LiHoCdP2 (I-4m2)
functional: DFT (r2SCAN)
remark: 4f moments left out
magnetic moment per formula unit: 0.00 μB